Computed values

Crystal, Space group, Method, Unit cell volume [Å³], Number of formula units Z
tetragonal calcium iridium indium nitride (Ca2IrInN), "P4/mmm, tetragonal", PET-OMat-S (machine-learned potential), 102.4, 1